Computed values

Crystal & Space group & Method & Unit-cell volume (8 atoms) [Å³] \\
\hline
Ge2 Si2 Ta1 Ti3 & Pmmm & GGA-PBEsol & 121.4 \\